At the r2SCAN meta-GGA level, ordered Ta₀.₅Nb₀.₅S₂ in P6̄m2 shows an absolute reflectance anisotropy between polarizations at 633 nm of 7 points. At the r2SCAN+rVV10 level, TlSr₄O₅ in I4/m shows an absolute reflectance anisotropy between polarizations at 633 nm of 6 points. According to r2SCAN meta-GGA, Sc₃ZrN₄ in Cmmm (wavelength: 633, thickness: 10) has an absolute reflectance anisotropy between polarizations at 633 nm of 0 points. At the r2SCAN meta-GGA level, KWN₂ in P4/nmm shows an absolute reflectance anisotropy between polarizations at 633 nm of 3 points. At the r2SCAN meta-GGA level, Mo4C15O4N3Cl8 in Amm2 shows an absolute reflectance anisotropy between polarizations at 633 nm of 69 points.